According to DFT (r2SCAN), Sc4TaN5 [R-3m, #166] has a conventional cell volume (hexagonal axes) of 333.6 Å³ and a number of atoms in the cell of 30.
At the r2SCAN0 level, MgHg3Te4 [P-43m, #215] shows a conventional cell volume of 274.5 Å³, a number of formula units Z of 1 and a volume per atom of 34.31 Å³.
At the PET-OMat-S (machine-learned potential) level, Fe5Sn [C2/m, #12] shows a conventional cell volume of 156.8 Å³ and a number of atoms in the cell of 12.
At the SevenNet-0+D3(BJ) (machine-learned potential) level, ZrCl4 [P2/c] shows a conventional cell volume of 269.2 Å³, a number of atoms in the cell of 10 and a volume per atom of 26.92 Å³.
According to PET-OMat-S (machine-learned potential), Mn2PtPd2Ni3 [Pmm2, #25] has a conventional cell volume (8 atoms) of 105.9 Å³.
At the DFT (LDA) level, Pb3STe2 [C2/m] shows a conventional cell volume (12 atoms) of 352.1 Å³.
At the DFT (PBEsol) level, NbAu2 [P6/mmm, #191] shows a conventional cell volume of 50.49 Å³ and a number of atoms in the cell of 3.
At the DFT (PBE) level, Gd2Be2O5 [C2/c, #15] shows a conventional cell volume of 387.0 Å³ and a number of formula units Z of 4.
According to DFT (r2SCAN), Y2MgRh3 [P-3m1, #164] has a conventional cell volume (Z = 2) of 219.1 Å³.
At the rSCAN level, simple cubic Bi [Pm-3m] shows a conventional cell volume (1 atom) of 34.54 Å³.
According to DFT (r2SCAN), MnGa4Al [I4/mcm, #140] has a conventional cell volume of 397.9 Å³ and a number of atoms in the cell of 24.
At the DFT (r2SCAN) level, SrCuO6I [P-31c, #163] shows a conventional cell volume (18 atoms) of 246.3 Å³.
At the DFT (PBE) level, LaIrBe [P4/nmm] shows a conventional cell volume of 130.3 Å³, a number of formula units Z of 2 and a volume per atom of 21.72 Å³.
According to DFT (PBEsol), Ta9Sn2Pb [C2/m] has a conventional cell volume of 440.3 Å³ and a number of atoms in the cell of 24.
At the DFT (r2SCAN) level, Pb4SnS5 [I4/m, #87] shows a conventional cell volume of 525.0 Å³ and a number of atoms in the cell of 20.
According to DFT (LDA), NiTi [P4/mmm, #123] has a conventional cell volume of 24.91 Å³ and a number of formula units Z of 1.
According to r2SCAN+U, Bi2FeGaO6 [P1, #1] has a conventional cell volume of 133.6 Å³ and a number of formula units Z of 1.
According to DFT (r2SCAN), Mo2GaB2 [Pmmn, #59] has a conventional cell volume (10 atoms) of 110.7 Å³.
At the PET-MAD-S 1.6 (machine-learned potential) level, SiGe [Cm, #8] shows a conventional cell volume of 256.8 Å³ and a number of formula units Z of 6.
According to DFT (r2SCAN), NaLi2BiI6 [R3, #146] has a conventional cell volume (hexagonal axes) of 1083 Å³, a number of atoms in the cell of 30 and a volume per atom of 36.12 Å³.
At the DFT (PBEsol) level, HfAl [P4/mmm, #123] shows a conventional cell volume (2 atoms) of 37.01 Å³.
At the GFN1-xTB (tight binding) level, In3AlN4 [R3m, #160] shows a conventional cell volume (hexagonal axes) of 386.3 Å³ and a number of formula units Z of 3.
According to DFT (LDA), CuAu-ordered InGaSb2 [P-4m2] has a conventional cell volume of 123.0 Å³ and a number of formula units Z of 1.
According to DFT (PBEsol), Cd2Zn3S2Se3 [Imm2, #44] has a conventional cell volume (20 atoms) of 463.2 Å³.
At the DFT (PBEsol) level, Mg2Zr2Zn [I4/mmm, #139] shows a conventional cell volume of 200.7 Å³, a number of formula units Z of 2 and a volume per atom of 20.07 Å³.
At the DFT (r2SCAN) level, LiCu5Al6Te12 [C2] shows a conventional cell volume of 1332 Å³ and a number of formula units Z of 2.
According to DFT (PBEsol), LiW2O6 [Fm-3m, #225] has a conventional cell volume (Z = 4) of 450.7 Å³ and a volume per atom of 12.52 Å³.
According to HSEsol, Ti2GeSi2 [Immm, #71] has a conventional cell volume of 148.8 Å³ and a number of formula units Z of 2.
According to r2SCAN+D4, Al5P2AsN2 [I-4m2, #119] has a conventional cell volume of 318.3 Å³, a number of atoms in the cell of 20 and a volume per atom of 15.91 Å³.
At the DFT (r2SCAN) level, La2AgGa2 [C2/m, #12] shows a conventional cell volume of 511.0 Å³, a number of atoms in the cell of 20 and a volume per atom of 25.55 Å³.
According to r2SCAN+U, LaCeAl2O6 [P4/mmm, #123] has a conventional cell volume of 107.8 Å³ and a number of atoms in the cell of 10.
According to PET-OMat-S (machine-learned potential), thortveitite-type magnesium diarsenate has a conventional cell volume (Z = 2) of 270.9 Å³.